We ran r2SCAN on YbPdGe2 in Immm and found that its closest Ge–Ge contact distance is 2.42 Å, its minimum Pd–Ge interatomic distance is 2.47 Å, its minimum Yb–Ge interatomic distance is 2.99 Å and its minimum Yb–Pd interatomic distance is 3.22 Å.
When VSb2O5 in Pnma is calculated with r2SCAN+U, the minimum V–O interatomic distance is 1.60 Å and the minimum Sb–O interatomic distance is 1.99 Å.
We ran r2SCAN on CuScSe2 in P2/m and found that its minimum Cu–Se interatomic distance is 2.41 Å and its minimum Sc–Se interatomic distance is 2.69 Å.
When BiRuO4 in C2/c is calculated with r2SCAN, the minimum Ru–O interatomic distance is 1.93 Å and the minimum Bi–O interatomic distance is 2.15 Å.
When Ca4Pd4Si3 in C2/c is calculated with r2SCAN, the minimum Pd–Si interatomic distance is 2.45 Å and the minimum Ca–Pd interatomic distance is 2.93 Å.
We ran r2SCAN on Sc3US6 in P21/m and found that its minimum Sc–S interatomic distance is 2.51 Å and its minimum U–S interatomic distance is 2.83 Å.
We ran r2SCAN on Fe2PdP in Cmcm and found that its minimum Fe–P interatomic distance is 2.32 Å and its minimum Pd–P interatomic distance is 2.45 Å.
When VPd12Te3 in P4/mmm is calculated with r2SCAN, the closest Pd–Pd contact distance is 2.71 Å, the minimum V–Pd interatomic distance is 2.71 Å and the minimum Pd–Te interatomic distance is 2.79 Å.
When LiCeTeSe in R3m is calculated with r2SCAN+rVV10, the minimum Ce–Se interatomic distance is 2.96 Å and the minimum Li–Te interatomic distance is 2.97 Å.
We ran r2SCAN on Ag4TeSe2 in P1 and found that its minimum Ag–Se interatomic distance is 2.51 Å, its minimum Te–Se interatomic distance is 2.68 Å and its minimum Ag–Te interatomic distance is 2.72 Å.
When NbNi4Ir in F-43m is calculated with r2SCAN, the closest Ni–Ni contact distance is 2.32 Å, the minimum Nb–Ni interatomic distance is 2.74 Å and the minimum Ni–Ir interatomic distance is 2.74 Å.
When Ca3Pt in Cmcm is calculated with r2SCAN+rVV10, the minimum Ca–Pt interatomic distance is 2.93 Å.